First-principles data

At the perturbation theory (r2SCAN) level, KGaSb$_{4}$ [Pnma, #62] shows an electronic relative permittivity ε$_{el}$ provided to AMSET of 11.9. According to DFT (r2SCAN), Na$_{4}$Mn$_{3}$PaSe$_{8}$ [R$\bar{3}$m, #166] has a J$_{s}$ of 0.44 T and a spin polarization at the Fermi level of 100 %. At the DFT (r2SCAN) level, Ho$_{2}$RhSi$_{3}$ [P6$_{3}$/mmc, #194] shows a bulk elastic modulus of 116 GPa. According to DFT (r2SCAN), LaTiO$_{2}$N [I2$_{1}$2$_{1}$2$_{1}$, #24] has a maximum clamped-ion Pockels coefficient of 0.76 pm/V. At the DFT (r2SCAN) level, HfPd$_{4}$Al$_{3}$ [R$\bar{3}$m, #166] shows a width of the energy range where the principal components of Re ε differ in sign of 0.00 eV and an interband ε$_{2}$ averaged over 800–2500 nm of 23. According to DFT (r2SCAN), SrCa$_{2}$Rh [Cmcm, #63] has an unscreened Drude ħω_p of 2.98 eV, a lowest principal unscreened plasma frequency of 2.82 eV, an energy of the lowest-lying plasmon of 5.89 eV, a localised surface plasmon Q factor (−ε$_{1}$/ε$_{2}$) for 633 nm light of 0.36, a solar-weighted absorptance of an optically thick sample of 43 % and a daylight transmittance of a 10 nm film of 38 %. According to hybrid DFT (HSE06), C$_{14}$H$_{14}$BrNO [P$\bar{1}$, #2] has a computed lowest direct bandgap of 2.82 eV and a computed E$_{gap}$ with SO coupling of 2.72 eV. According to DFT (r2SCAN), NaPt2Ga2 [P4/mbm] has a Pt 5d projected DOS at the Fermi level (states/eV per Pt atom) of 0.22, a Ga 4s projected DOS at the Fermi level (states/eV per Ga atom) of 0.039 and a Ga 4p projected DOS at the Fermi level (states/eV per Ga atom) of 0.29.